Calculated properties

Q: What does HSE06 with spin–orbit coupling give for holes in the valence band of BiAl₂S₄ (P4/nnc, #126)?
A: The peak relaxation-time-normalized power factor at 300 K is 11 ×10¹⁰ W/(m K² s), the peak relaxation-time-normalized power factor at 600 K is 16 ×10¹⁰ W/(m K² s) and the peak relaxation-time-normalized power factor at 900 K is 18 ×10¹⁰ W/(m K² s).

Q: What does HSE06 with spin–orbit coupling give for mobile electrons in Sr₂FeH₆ (Fm3̄m, #225)?
A: The peak relaxation-time-normalized power factor at 300 K is 19 ×10¹⁰ W/(m K² s), the peak relaxation-time-normalized power factor at 600 K is 47 ×10¹⁰ W/(m K² s) and the peak relaxation-time-normalized power factor at 900 K is 66 ×10¹⁰ W/(m K² s).

Q: What does HSE06 with spin–orbit coupling give for mobile electrons in Ba₂YAg₅S₆ (C2/m, #12)?
A: The peak relaxation-time-normalized power factor at 300 K is 3.9 ×10¹⁰ W/(m K² s), the peak relaxation-time-normalized power factor at 600 K is 11 ×10¹⁰ W/(m K² s) and the peak relaxation-time-normalized power factor at 900 K is 18 ×10¹⁰ W/(m K² s).

Q: What does r²SCAN with spin–orbit coupling give for holes in the valence band of ordered MgTe₀.₇₅Se₀.₂₅ (R3m, #160)?
A: The maximum power factor per unit relaxation time (PF/τ) for Seebeck magnitudes ≥ 100 μV/K at 300 K is 3.2 ×10¹⁰ W/(m K² s) and the maximum power factor per unit relaxation time (PF/τ) for Seebeck magnitudes ≥ 100 μV/K at 600 K is 14 ×10¹⁰ W/(m K² s).

Task: estimate the HSE06 with spin–orbit coupling result for holes in the valence band of tungsten(VI) oxide (WO₃) (P2₁/c, #14).
Answer: peak relaxation-time-normalized power factor at 300 K 18 ×10¹⁰ W/(m K² s), peak relaxation-time-normalized power factor at 600 K 45 ×10¹⁰ W/(m K² s) and peak relaxation-time-normalized power factor at 900 K 64 ×10¹⁰ W/(m K² s)

Task: estimate the r²SCAN with spin–orbit coupling result for electrons in BaSnS2 (P21/c).
Answer: maximum power factor per unit relaxation time (PF/τ) for Seebeck magnitudes ≥ 100 μV/K at 300 K 10 ×10¹⁰ W/(m K² s)

Task: estimate the HSE06 with spin–orbit coupling result for holes in the valence band of Rb₃PdH₅ (P4/mbm, #127).
Answer: peak relaxation-time-normalized power factor at 300 K 4.1 ×10¹⁰ W/(m K² s), peak relaxation-time-normalized power factor at 600 K 10 ×10¹⁰ W/(m K² s) and peak relaxation-time-normalized power factor at 900 K 17 ×10¹⁰ W/(m K² s)

Task: estimate the r²SCAN with spin–orbit coupling result for mobile electrons in ZnP (Pbca, #61) (remark: The undoped crystal's own electrons and holes change the coefficient by 10 μV/K or more up to 10¹⁸ per cm³ at 900 K, and the second set's often at heavier doping and lower temperature too. Those values hang on the gap, and on giving electrons and holes the same relaxation time. r2SCAN usually makes a gap too narrow. HSE06 gives these bands a gap of 1.41 eV).
Answer: peak relaxation-time-normalized power factor at 300 K 20 ×10¹⁰ W/(m K² s), peak relaxation-time-normalized power factor at 600 K 57 ×10¹⁰ W/(m K² s) and peak relaxation-time-normalized power factor at 900 K 99 ×10¹⁰ W/(m K² s)

Task: estimate the HSE06 with spin–orbit coupling result for mobile electrons in Cu₃POSe₃ (Cm, #8).
Answer: peak relaxation-time-normalized power factor at 300 K 8.8 ×10¹⁰ W/(m K² s), peak relaxation-time-normalized power factor at 600 K 27 ×10¹⁰ W/(m K² s) and peak relaxation-time-normalized power factor at 900 K 44 ×10¹⁰ W/(m K² s)

Q: What does HSE06 with spin–orbit coupling give for holes in ScAlO3 (P21/m)?
A: The peak relaxation-time-normalized power factor at 300 K is 27 ×10¹⁰ W/(m K² s), the peak relaxation-time-normalized power factor at 600 K is 42 ×10¹⁰ W/(m K² s) and the peak relaxation-time-normalized power factor at 900 K is 46 ×10¹⁰ W/(m K² s).

Q: What does r²SCAN with spin–orbit coupling give for mobile electrons in BaAl₂O(BO₃)₂ (R32, #155)?
A: The peak relaxation-time-normalized power factor at 300 K is 3.1 ×10¹⁰ W/(m K² s), the peak relaxation-time-normalized power factor at 600 K is 8.5 ×10¹⁰ W/(m K² s) and the peak relaxation-time-normalized power factor at 900 K is 15 ×10¹⁰ W/(m K² s).

Task: estimate the r²SCAN with spin–orbit coupling result for holes in the valence band of SrGaSbO₅ (C2/c, #15).
Answer: peak relaxation-time-normalized power factor at 300 K 14 ×10¹⁰ W/(m K² s), peak relaxation-time-normalized power factor at 600 K 19 ×10¹⁰ W/(m K² s) and peak relaxation-time-normalized power factor at 900 K 21 ×10¹⁰ W/(m K² s)

Task: estimate the r²SCAN with spin–orbit coupling result for holes in the valence band of orthorhombic calcium metaplumbate (remark: The undoped crystal's own electrons and holes change the coefficient by 10 μV/K or more up to 10¹⁸ per cm³ at 900 K, and the second set's often at heavier doping and lower temperature too. Those values hang on the gap, and on giving electrons and holes the same relaxation time. r2SCAN usually makes a gap too narrow. HSE06 gives these bands a gap of 1.70 eV).
Answer: peak relaxation-time-normalized power factor at 300 K 24 ×10¹⁰ W/(m K² s) and peak relaxation-time-normalized power factor at 600 K 39 ×10¹⁰ W/(m K² s)

Task: estimate the r²SCAN with spin–orbit coupling result for holes in the valence band of ordered W₀.₅Mo₀.₅O₃ (Amm2, #38).
Answer: peak relaxation-time-normalized power factor at 300 K 32 ×10¹⁰ W/(m K² s), peak relaxation-time-normalized power factor at 600 K 62 ×10¹⁰ W/(m K² s) and peak relaxation-time-normalized power factor at 900 K 83 ×10¹⁰ W/(m K² s)

Task: estimate the HSE06 with spin–orbit coupling result for electrons in defect chalcopyrite ZnGa2Se4 (I-4).
Answer: maximum power factor per unit relaxation time (PF/τ) for Seebeck magnitudes ≥ 100 μV/K at 300 K 1.7 ×10¹⁰ W/(m K² s), maximum power factor per unit relaxation time (PF/τ) for Seebeck magnitudes ≥ 100 μV/K at 600 K 4.5 ×10¹⁰ W/(m K² s) and maximum power factor per unit relaxation time (PF/τ) for Seebeck magnitudes ≥ 100 μV/K at 900 K 12 ×10¹⁰ W/(m K² s)

Task: estimate the r²SCAN with spin–orbit coupling result for holes in the valence band of Sr₂Bi (I4/mmm, #139) (remark: The undoped crystal's own electrons and holes change the coefficient by 10 μV/K or more up to 10²⁰ per cm³ at 300 K, up to 10²¹ at 600 K and up to 10²¹ at 900 K, and the second set's often at heavier doping and lower temperature too. Those values, of which some even have their sign reversed, hang on the overlap, and on giving electrons and holes the same relaxation time. r2SCAN can close a real gap. HSE06 gives these bands no gap).
Answer: peak relaxation-time-normalized power factor at 600 K 1.7 ×10¹⁰ W/(m K² s) and peak relaxation-time-normalized power factor at 900 K 0.83 ×10¹⁰ W/(m K² s)